compound, symmetry, method, result
IrMg₆Rh₂, P-3m1, AM05, conventional cell volume 147.8 Å³; number of formula units Z 1
AlBIn₂P₄, I-42m, DFT-PBEsol, unit cell volume (16 atoms) 319.7 Å³; volume per atom 19.98 Å³
Ga₂TiZr, P4/mmm, DFT (r2SCAN), cell volume V 68.32 Å³; number of formula units Z 1; volume per atom 17.08 Å³
AsSTa, Immm, r2SCAN+rVV10, unit-cell volume (Z = 4) 208.8 Å³
Ge₂SeTe, Pm, r2SCANh, unit cell volume (4 atoms) 111.8 Å³
GaPtRe₂, Pmmm, MACE-MPA-0 (machine-learned potential), unit-cell volume 59.72 Å³; number of atoms in the cell 4; volume per atom 14.93 Å³
In₂S₆Zn₃, P2/m, DFT (r2SCAN), cell volume (22 atoms) 485.3 Å³
Al₂CdTe₄, P4/nbm, optPBE-vdW, unit cell volume 448.3 Å³; number of atoms in the cell 14
Hg₄SSeTe₂, I-42m, DFT (r2SCAN), cell volume 504.0 Å³; number of formula units Z 2
Hg₂SeTe, Pmn2₁, HSE06+D3(BJ), unit cell volume 229.7 Å³; number of atoms in the cell 8; volume per atom 28.71 Å³
tetragonal Br₅CsPb₂, I4/mcm, "r2SCAN+rVV10, at 300 K with vibrations", unit cell volume (32 atoms) 1109 Å³
AlAs₂Ga₅P₄, P3m1, DFT-PBE, unit-cell volume (Z = 1) 265.0 Å³; volume per atom 22.09 Å³
Ba2Bi, I4/mmm, r2SCAN+rVV10, cell volume V 532.0 Å³; number of formula units Z 4; volume per atom 44.33 Å³
HfMo₄N₆Zr, C2/m, DFT-PBEsol, conventional cell volume (24 atoms) 254.2 Å³
TaVGeC, P-6m2, DFT (r2SCAN), volume of the conventional unit cell 103.9 Å³; number of formula units Z 2; volume per atom 12.99 Å³
CaHgSe₂, R-3m, DFT (r2SCAN), "volume of the conventional unit cell (hexagonal axes, Z = 3) 303.1 Å³"
HfSeTaTe₃, Pm, rVV10, volume of the conventional unit cell 169.6 Å³; number of atoms in the cell 6; volume per atom 28.26 Å³
SnClI, Pnma, r2SCAN+rVV10, unit cell volume (Z = 4) 379.0 Å³
Br₅I₇La₂Rb₆, P1, r2SCAN+rVV10, conventional cell volume 826.0 Å³; number of atoms in the cell 20
chalcopyrite zinc germanium arsenide, -, DFT (r2SCAN), unit cell volume 360.3 Å³; number of atoms in the cell 16
Nb5Si4, P41212, DFT (r2SCAN), volume of the unit cell (Z = 4) 568.8 Å³
L12 Pt₃Zn, -, DFT-PBEsol, conventional cell volume (Z = 1) 58.16 Å³
IrLi₂Se₅Te, P-1, DFT (r2SCAN), cell volume V 404.6 Å³; number of formula units Z 2
FeH₂Pd₂, I4/mmm, DFT (r2SCAN), conventional cell volume 99.80 Å³; number of atoms in the cell 10